Computed values

1. orthorhombic Ca1 Ga1 Rh1 Y1 (space group Amm2): r²SCAN minimum Rh–Ga interatomic distance 2.53 Å, minimum Y–Rh interatomic distance 2.96 Å, minimum Ca–Ga interatomic distance 3.04 Å
2. Na2CeTiS4 (space group P2/m): r²SCAN minimum Ti–S interatomic distance 2.57 Å, minimum Ce–S interatomic distance 2.80 Å, minimum Na–S interatomic distance 2.81 Å